Calculated properties

CaPt2B2C (#139); DFT-r2SCAN; bulk modulus 190 GPa
Sr2Mg17 (#194); DFT-r2SCAN; rms displacement at 298 K (Sr, c) 0.132 Å; rms displacement at 298 K (Sr, perpendicular to c) 0.113 Å; rms displacement at 298 K (Mg, c) 0.120 Å; rms displacement at 298 K (Mg, perpendicular to c) 0.126 Å